With r²SCAN, we obtain for ScZrCo in Cm a μ_0M_s of 0.001 T and a spin polarisation at the Fermi level of -5 %. With r²SCAN, we obtain for a dilute S solute in δ′-NbN in P63/mmc a N-site substitutional solution enthalpy of S of 1.26 eV, an enthalpy of solution of S substituting for N at the solubility limit of 3.14 eV and a S_N defect relaxation volume ΔV_rel of 10.2 Å³. Calculations on Nb2WMn in P4/mmm, no. 123 with r²SCAN yield a N(E_F) including spin-orbit coupling of 0.58 per eV per atom and an atomisation energy per atom including spin-orbit effects of 5.84 eV per atom. Calculations on Hf2Pd2Zn3 in C2/m, no. 12 with r²SCAN yield an avg. Bader vol. (Hf) of 14.9 Å³, an avg. Bader vol. (Pd) of 20.8 Å³ and an avg. Bader vol. (Zn) of 14.6 Å³. Calculations on PdAgZn2 in Fm-3m, no. 225 with r²SCAN yield a G-modulus of 31.0 GPa, a Young's modulus of 86.3 GPa, a Poisson ratio (ν) of 0.39, a mass per unit volume of 9.78 g/cm^3, a B of 135 GPa and an elastic anisotropy (universal index) of 9.6. Calculations on Ca3Mg2Al7 in R-3m, no. 166 with r²SCAN yield a dip position in the reflection spectrum of 660 nm and a reflectance R(λ_dip) of 62 %. Calculations on Cs2DyPu2S6 in C2/m, no. 12 with r2SCAN+rVV10 (remark: 4f levels left out) yield a μ_net without 4f moments of 9 μB per formula unit, a non-4f contribution to the magnetisation of 0.30 T and a Fermi-level spin polarization in percent (4f moments excluded) of 100. With PBEsol+SOC, we obtain for CrTiSiC3 in P3m1, no. 156 (same cell size and shape as WTiSiC3) a net spin moment of 0.32 μB per atom.